Simulation summary

- Ca2FeO3Cl [P4/nmm]: DFT-r2SCAN energy of formation -2.61 eV per atom
- Pt₅NiSc₆ [Cmmm]: DFT-r2SCAN shear modulus 44.3 GPa, Young's modulus 120 GPa, Poisson ratio 0.36, density 10.4 g/cm³, hydrostatic bulk modulus 142 GPa, universal anisotropy index 0.28
- La₂OSeF₂ [R3̄m]: GW (G₀W₀@r²SCAN) theoretical least direct gap 5.52 eV, quasiparticle weight at valence top 0.79, quasiparticle weight at conduction bottom 0.81, theoretical band gap with spin-orbit coupling 4.36 eV, theoretical least direct gap with spin-orbit coupling 5.40 eV
- SnAg₂Sr₅ [I4/mcm]: DFT-r2SCAN interband ε2 (3 eV) 5.9, interband ε2 (5 eV) 2.8
- LiTlSSe [Cc]: PET-OMat-S (machine-learned potential) shear modulus (Hill average) 12.77 GPa, Young's modulus (Hill average) 33.57 GPa, Poisson's ratio (Hill average) 0.314, longitudinal speed of sound in a polycrystal 3.040 km/s, transverse speed of sound in a polycrystal 1.583 km/s, elastic Debye temperature 177.4 K
- RbTlIn2Cl4 [P2/m]: DFT-HSE06 lattice constant a 7.989 Å, lattice constant b 4.619 Å, lattice constant c 7.992 Å
- Hf₃CeO₈ [P1̄], at 600 K: DFT-r2SCAN lattice thermal conductivity (a) 2.0 W/(m K), lattice thermal conductivity (b) 2.2 W/(m K), lattice thermal conductivity (c) 2.0 W/(m K)
- Cu₃V [I4/mmm], on the lattice of VNi3: DFT-PBEsol net moment 0.16 μB per atom
- calcium silicon nitride [Cmce]: DFT-r2SCAN energy of formation -1.38 eV per atom
- Na2Li2NiTeO6 [C2]: r²SCAN+U hole mass (along b) 9.4 m_e, hole mass (at 11° from [101]) 18 m_e, hole mass (at 12° from [10−1]) 24 m_e
- Al₃Zr₃Sc₂ [Pm]: DFT-r2SCAN (remark: metallic, and in good metals electrons carry most of the heat) bulk over shear modulus 2.13, longitudinal sound speed 5.68 km/s, transverse sound speed 3.05 km/s, mean sound speed 3.40 km/s, Debye temperature 370 K, minimum lattice thermal conductivity 0.87 W/(m K)
- PtSbSe [P3m1]: DFT-r2SCAN states at the Fermi level 0.40 per eV per atom